Simulation summary

compound; symmetry; case; method; result
Ta3Bi7O18; C2/m, monoclinic; Bi vacancy (VBi), Wyckoff position 8j (0.15, 0.25, 0.34), chemical potential limit giving the lowest defect formation energy; r2SCAN with HSE06 band edges; formation energy with Fermi level in mid gap 0.02 eV
RaLi2P2; I4/mmm, tetragonal; -; r2SCAN+SOC; "valence spin splitting 0.00 meV; valence spin splitting coefficient α 0.00 eV Å; conduction spin splitting 0.00 meV; conduction spin splitting coefficient α 0.00 eV Å"